Simulation summary

At the mBEEF level, tetragonal AmOCl [P4/nmm] (uniaxial [110] strain of +2.25%, laterally clamped) (remark: doubtful) shows a density of states within about 0.2 eV of the Fermi energy of 1.465 states/eV per atom and a spin polarisation of the electronic states near the Fermi level of 100 %.
According to r2SCAN+rVV10, orthorhombic NpMgRbTe3 [Cmcm] has a magnitude of the Np spin magnetic moment with spin-orbit coupling of 3.72 μ_B and a total spin magnetic moment with spin-orbit coupling of 3.88 μB per formula unit.